Computed values

We ran r2SCAN on monoclinic HgYbK₂F₆ (space group C2, monoclinic) and found that its spin polarization at EF is -95 %.